{"formula": "NaDyF4", "sg": "No. 143", "xc": "hybrid DFT (HSE06)", "bulk modulus in HSE06 [GPa]": 82, "shear modulus in HSE06 [GPa]": 44, "Young's modulus in HSE06 [GPa]": 111}